r2SCAN+rVV10 gives ScSb3S6 [P21/m] an isochoric heat capacity (50 K) of 70 J/(mol K), an isochoric heat capacity (100 K) of 145 J/(mol K), an isochoric heat capacity (200 K) of 210 J/(mol K), an isochoric heat capacity (298 K) of 230 J/(mol K), an isochoric heat capacity (600 K) of 244 J/(mol K) and an isochoric heat capacity (1000 K) of 248 J/(mol K).